TaAsP, (100) film, about 12 Å thick (on the ordered crystal's own axes) by RPBE -> calculated band gap E_g 0.0 eV
BaCuSi2As3 (space group P21/m) by HSE06 -> calculated band gap E_g 1.0 eV
GeF2 (space group P41212) by HSE06 -> calculated band gap E_g 5.2 eV
zinc-blende GaP (space group F-43m), -1.5% biaxial strain in the (001) plane by GW (G0W0 from PBEsol) -> calculated band gap E_g 1.9 eV [observed: unstrained GaP (sphalerite, F-43m): band gap = 2.24 eV (298 K)]